DFT results

## LaY3Bi4 (Cmmm)
r2SCAN+rVV10 results
electronic density of states at the Fermi level N(EF): 0.11 per eV per atom

## CuHoP2 (P4/nmm)
r²SCAN results
electronic density of states at the Fermi level N(EF): 0.21 per eV per atom

## MnY2Ge2 (C2/m)
r²SCAN results
electronic density of states at the Fermi level N(EF): 0.15 per eV per atom

## Ga2ZnZr6 (P-62m)
r²SCAN results
electronic density of states at the Fermi level N(EF): 1.07 per eV per atom

## Zr2NbC3 (Pnma)
r²SCAN results
electronic density of states at the Fermi level N(EF): 0.25 per eV per atom

## Sn4InCa (Cmmm)
r²SCAN results
electronic density of states at the Fermi level N(EF): 0.49 per eV per atom

## In3Pd5Ba2 (Ibam)
r²SCAN results
electronic density of states at the Fermi level N(EF): 0.44 per eV per atom

## RhVGe (P4/nmm)
r²SCAN results
electronic density of states at the Fermi level N(EF): 0.30 per eV per atom